Calculated properties

1. orthorhombic ordered TiGe1.5Si0.5 in Pmma, orthorhombic, neutral Ge vacancy, site 2e at 0.25 0 0.75, Ge-rich: r2SCAN (remark: ends as Si on Ge's site beside a vacancy of Si) defect formation energy (no ionic relaxation) 1.33 eV, change in total magnetic moment 0.0 μB